Calculated properties

Calculations on Ba2Pd4ZnIn3 in P-4m2 with r²SCAN yield a plasma frequency of 4.33 eV, a rms Fermi velocity of 5.78 ×10⁵ m/s, a resistivity times mean free path of 16.2 ×10⁻¹⁶ Ω m², a lowest plasma frequency of 3.31 eV, a highest plasma frequency of 4.76 eV and a resistivity times mean free path along best axis of 13.3 ×10⁻¹⁶ Ω m². Calculations on monoclinic ZrLi2O3 in C2/c, No. 15 with r²SCAN yield a bulk modulus of 110 GPa. Calculations on Ir3CoY2P4 in P-4m2, No. 115 with r²SCAN yield a log moment slope with log volume of 2.14 and a hydrostatic bulk modulus of 182 GPa. Calculations on a neutral lead-on-selenium antisite defect (site 2 of 3) in PbNa2GeSe4 in Cm, No. 8 (32-atom cell, from the pure elements) with TPSS (remark: doubtful: it includes the strain energy of another functional's geometry) yield a formation energy of 2.3 eV. Calculations on TiZrSc2O in P4/mmm, No. 123 with r²SCAN yield a width of hyperbolic range of 0.00 eV and a mean interband ε2 from 800 to 2500 nm of 39. With r2SCAN+rVV10, we obtain for GaK2SbBr6 in R3, No. 146 a hole mass (in the ab plane) of 0.16 m_e and a hole mass (along c) of 0.19 m_e. Calculations on MnRb6S4 in P63mc, No. 186 with r2SCAN+rVV10 yield a mean Bader basin volume (Rb) of 28.8 Å³, a mean Bader basin volume (Mn) of 14.1 Å³ and a mean Bader basin volume (S) of 38.9 Å³. With PBEsol, we obtain for a zirconium substitutional (site 1 of 2) in 4H hexagonal Ag (1 in 36) a density of states within about 0.4 eV of the Fermi level of 0.333 states/eV per atom.